Formula, Symmetry, Method, Result
Ta2MnSi3, "P6_3/mmc, #194", r2SCAN meta-GGA, E_above_hull 68 meV per atom; cohesive energy 5.98 eV per atom; electronic density of states at the Fermi level N(EF) 0.36 per eV per atom; unenhanced Sommerfeld coefficient γ 5.04 mJ/(mol K²); crystallographic density Dx 10.48 g/cm3; formation energy per atom including spin-orbit coupling -0.451 eV per atom
K3Cu2Br7, "I4/mmm, #139", r2SCAN+rVV10, E_above_hull 20 meV per atom; cohesive energy 2.97 eV per atom; electronic density of states at the Fermi level N(EF) 0.21 per eV per atom; unenhanced Sommerfeld coefficient γ 5.8 mJ/(mol K²); crystallographic density Dx 3.99 g/cm3
V2Fe5SiB2, "P4/mbm, #127", r2SCAN meta-GGA, E_above_hull 184 meV per atom; cohesive energy 5.25 eV per atom; electronic density of states at the Fermi level N(EF) 0.28 per eV per atom; unenhanced Sommerfeld coefficient γ 6.6 mJ/(mol K²); crystallographic density Dx 7.39 g/cm3
Ca3Pd2Bi3, "Cmcm, #63", r2SCAN+rVV10, E_above_hull 24 meV per atom; cohesive energy 3.72 eV per atom; electronic density of states at the Fermi level N(EF) 0.31 per eV per atom; unenhanced Sommerfeld coefficient γ 5.84 mJ/(mol K²); crystallographic density Dx 7.68 g/cm3; formation energy per atom including spin-orbit coupling -0.805 eV per atom
Y3NiAu, C2/m, r2SCAN meta-GGA, E_above_hull 114 meV per atom; cohesive energy 4.55 eV per atom; electronic density of states at the Fermi level N(EF) 0.95 per eV per atom; unenhanced Sommerfeld coefficient γ 11.20 mJ/(mol K²); crystallographic density Dx 7.14 g/cm3; formation energy per atom including spin-orbit coupling -0.475 eV per atom
VW2Mo, "Fm-3m, #225", r2SCAN meta-GGA, E_above_hull 17 meV per atom; cohesive energy 6.64 eV per atom; electronic density of states at the Fermi level N(EF) 0.42 per eV per atom; unenhanced Sommerfeld coefficient γ 3.92 mJ/(mol K²); crystallographic density Dx 14.13 g/cm3; formation energy per atom including spin-orbit coupling -0.075 eV per atom
La4Y3, "I4/mmm, #139", r2SCAN meta-GGA, E_above_hull 15 meV per atom; cohesive energy 4.00 eV per atom; electronic density of states at the Fermi level N(EF) 1.04 per eV per atom; unenhanced Sommerfeld coefficient γ 17.22 mJ/(mol K²); crystallographic density Dx 5.38 g/cm3
Sr2Pt4GaGe3, "P-4m2, #115", r2SCAN meta-GGA, E_above_hull 1 meV per atom; cohesive energy 4.96 eV per atom; electronic density of states at the Fermi level N(EF) 0.50 per eV per atom; unenhanced Sommerfeld coefficient γ 11.7 mJ/(mol K²); crystallographic density Dx 10.5 g/cm3; formation energy per atom including spin-orbit coupling -0.853 eV per atom
SrRh3Si2, "Imma, #74", r2SCAN meta-GGA, E_above_hull 0.0 meV per atom; cohesive energy 5.53 eV per atom; electronic density of states at the Fermi level N(EF) 0.34 per eV per atom; unenhanced Sommerfeld coefficient γ 4.80 mJ/(mol K²); crystallographic density Dx 7.61 g/cm3
BaIr3Si7, R-3c, r2SCAN meta-GGA, E_above_hull 121 meV per atom; cohesive energy 5.59 eV per atom; electronic density of states at the Fermi level N(EF) 0.28 per eV per atom; unenhanced Sommerfeld coefficient γ 7.3 mJ/(mol K²); crystallographic density Dx 8.51 g/cm3; formation energy per atom including spin-orbit coupling -0.482 eV per atom
Zr6PtC4, "Cmcm, #63", r2SCAN meta-GGA, E_above_hull 0.0 meV per atom; cohesive energy 7.39 eV per atom; electronic density of states at the Fermi level N(EF) 0.29 per eV per atom; unenhanced Sommerfeld coefficient γ 7.6 mJ/(mol K²); crystallographic density Dx 7.84 g/cm3; formation energy per atom including spin-orbit coupling -1.005 eV per atom
Mn9Fe2N8, "C2/m, #12", r2SCAN meta-GGA, E_above_hull 59 meV per atom; cohesive energy 4.50 eV per atom; electronic density of states at the Fermi level N(EF) 0.26 per eV per atom; unenhanced Sommerfeld coefficient γ 11.8 mJ/(mol K²); crystallographic density Dx 6.26 g/cm3
MgAu8Ga2, "P-1, #2", r2SCAN meta-GGA, E_above_hull 19 meV per atom; cohesive energy 3.38 eV per atom; electronic density of states at the Fermi level N(EF) 0.22 per eV per atom; unenhanced Sommerfeld coefficient γ 5.7 mJ/(mol K²); crystallographic density Dx 14.89 g/cm3; formation energy per atom including spin-orbit coupling -0.223 eV per atom
Nb2MnRu, "P4/mmm, #123", r2SCAN meta-GGA, E_above_hull 88 meV per atom; cohesive energy 5.72 eV per atom; electronic density of states at the Fermi level N(EF) 0.53 per eV per atom; unenhanced Sommerfeld coefficient γ 5.04 mJ/(mol K²); crystallographic density Dx 9.48 g/cm3
CoAl3, "C2/m, #12", r2SCAN meta-GGA, E_above_hull 1 meV per atom; cohesive energy 4.24 eV per atom; electronic density of states at the Fermi level N(EF) 0.24 per eV per atom; unenhanced Sommerfeld coefficient γ 2.24 mJ/(mol K²); crystallographic density Dx 4.07 g/cm3
Ca3Pd5Al6, Pmmn, r2SCAN meta-GGA, E_above_hull 45 meV per atom; cohesive energy 4.21 eV per atom; electronic density of states at the Fermi level N(EF) 0.44 per eV per atom; unenhanced Sommerfeld coefficient γ 14.7 mJ/(mol K²); crystallographic density Dx 5.25 g/cm3
La3AsN, "C2/m, #12", r2SCAN+rVV10, E_above_hull 104 meV per atom; cohesive energy 5.39 eV per atom; electronic density of states at the Fermi level N(EF) 0.46 per eV per atom; unenhanced Sommerfeld coefficient γ 5.45 mJ/(mol K²); crystallographic density Dx 6.04 g/cm3
Sr2AgAu2, "Immm, #71", r2SCAN meta-GGA, E_above_hull 33 meV per atom; cohesive energy 3.30 eV per atom; electronic density of states at the Fermi level N(EF) 0.44 per eV per atom; unenhanced Sommerfeld coefficient γ 5.20 mJ/(mol K²); crystallographic density Dx 8.46 g/cm3; formation energy per atom including spin-orbit coupling -0.638 eV per atom
LuNi4Cd, "F-43m, #216", r2SCAN meta-GGA, E_above_hull 0.0 meV per atom; cohesive energy 4.34 eV per atom; electronic density of states at the Fermi level N(EF) 0.67 per eV per atom; unenhanced Sommerfeld coefficient γ 9.42 mJ/(mol K²); crystallographic density Dx 10.55 g/cm3
Y2PtZn5, "Cmcm, #63", r2SCAN meta-GGA, E_above_hull 42 meV per atom; cohesive energy 3.24 eV per atom; electronic density of states at the Fermi level N(EF) 0.39 per eV per atom; unenhanced Sommerfeld coefficient γ 7.44 mJ/(mol K²); crystallographic density Dx 7.90 g/cm3; formation energy per atom including spin-orbit coupling -0.573 eV per atom
TiTa2VC4, "P2/m, #10", r2SCAN meta-GGA, E_above_hull 53 meV per atom; cohesive energy 7.70 eV per atom; electronic density of states at the Fermi level N(EF) 0.31 per eV per atom; unenhanced Sommerfeld coefficient γ 5.76 mJ/(mol K²); crystallographic density Dx 10.15 g/cm3; formation energy per atom including spin-orbit coupling -0.732 eV per atom
Zr8FeGa2, C2/m, r2SCAN meta-GGA, E_above_hull 125 meV per atom; cohesive energy 5.27 eV per atom; electronic density of states at the Fermi level N(EF) 0.79 per eV per atom; unenhanced Sommerfeld coefficient γ 20.5 mJ/(mol K²); crystallographic density Dx 6.75 g/cm3
Cu3Al14S24, "Cm, #8", r2SCAN meta-GGA, E_above_hull 56 meV per atom; cohesive energy 4.31 eV per atom; electronic density of states at the Fermi level N(EF) 0.21 per eV per atom; unenhanced Sommerfeld coefficient γ 20.1 mJ/(mol K²); crystallographic density Dx 3.02 g/cm3
Ca6Bi2NS, "Fm-3m, #225", r2SCAN+rVV10, E_above_hull 88 meV per atom; cohesive energy 3.94 eV per atom; electronic density of states at the Fermi level N(EF) 0.34 per eV per atom; unenhanced Sommerfeld coefficient γ 8.0 mJ/(mol K²); crystallographic density Dx 4.47 g/cm3; formation energy per atom including spin-orbit coupling -1.298 eV per atom